- CaHf$_4$Ir$_5$ (P4/mmm, no. 123): r2SCAN Drude plasma energy ħΩ_p 4.54 eV, rms Fermi velocity ⟨v_F²⟩^(1/2) 5.03 ×10⁵ m/s, product of resistivity and mean free path 12.6 ×10⁻¹⁶ Ω m², smallest principal plasma frequency 3.89 eV, ħω_p (max) 4.83 eV, figure of merit ρλ along the optimal transport axis 11.1 ×10⁻¹⁶ Ω m²
- TiFePd$_4$ (Cmmm, no. 65): r2SCAN Drude plasma energy ħΩ_p 4.81 eV, rms Fermi velocity ⟨v_F²⟩^(1/2) 4.83 ×10⁵ m/s, product of resistivity and mean free path 11.2 ×10⁻¹⁶ Ω m², smallest principal plasma frequency 3.56 eV, ħω_p (max) 5.41 eV, figure of merit ρλ along the optimal transport axis 8.76 ×10⁻¹⁶ Ω m²
- Y4RhSn8 (Pmm2): r2SCAN Drude plasma energy ħΩ_p 3.58 eV, rms Fermi velocity ⟨v_F²⟩^(1/2) 5.34 ×10⁵ m/s, product of resistivity and mean free path 21.7 ×10⁻¹⁶ Ω m², smallest principal plasma frequency 2.30 eV, ħω_p (max) 4.33 eV, figure of merit ρλ along the optimal transport axis 14.9 ×10⁻¹⁶ Ω m²
- CrPt$_4$CuGa$_2$ (P4/mmm, no. 123): r2SCAN Drude plasma energy ħΩ_p 3.96 eV, rms Fermi velocity ⟨v_F²⟩^(1/2) 4.43 ×10⁵ m/s, product of resistivity and mean free path 16.2 ×10⁻¹⁶ Ω m², smallest principal plasma frequency 3.66 eV, ħω_p (max) 4.51 eV, figure of merit ρλ along the optimal transport axis 13.4 ×10⁻¹⁶ Ω m²
- ordered Ba$_{0.5}$Ca$_{0.5}$AuSn (P$\bar{3}$m1, no. 164): r2SCAN Drude plasma energy ħΩ_p 3.54 eV, rms Fermi velocity ⟨v_F²⟩^(1/2) 6.32 ×10⁵ m/s, product of resistivity and mean free path 26.3 ×10⁻¹⁶ Ω m², smallest principal plasma frequency 2.91 eV, ħω_p (max) 3.82 eV, figure of merit ρλ along the optimal transport axis 23.8 ×10⁻¹⁶ Ω m²
- Fe$_2$Pt$_3$Cu (P4/mmm, no. 123): r2SCAN Drude plasma energy ħΩ_p 6.69 eV, rms Fermi velocity ⟨v_F²⟩^(1/2) 6.30 ×10⁵ m/s, product of resistivity and mean free path 8.04 ×10⁻¹⁶ Ω m², smallest principal plasma frequency 6.03 eV, ħω_p (max) 6.99 eV, figure of merit ρλ along the optimal transport axis 6.81 ×10⁻¹⁶ Ω m²
- Y2AuSb4 (P-4m2): r2SCAN+rVV10 Drude plasma energy ħΩ_p 5.19 eV, rms Fermi velocity ⟨v_F²⟩^(1/2) 8.42 ×10⁵ m/s, product of resistivity and mean free path 16.8 ×10⁻¹⁶ Ω m², smallest principal plasma frequency 2.78 eV, ħω_p (max) 6.05 eV, figure of merit ρλ along the optimal transport axis 12.8 ×10⁻¹⁶ Ω m²
- Sc$_3$HfRh$_2$ (Pmc2$_1$, no. 26): r2SCAN Drude plasma energy ħΩ_p 2.10 eV, rms Fermi velocity ⟨v_F²⟩^(1/2) 2.02 ×10⁵ m/s, product of resistivity and mean free path 24.1 ×10⁻¹⁶ Ω m², smallest principal plasma frequency 1.42 eV, ħω_p (max) 2.76 eV, figure of merit ρλ along the optimal transport axis 14.3 ×10⁻¹⁶ Ω m²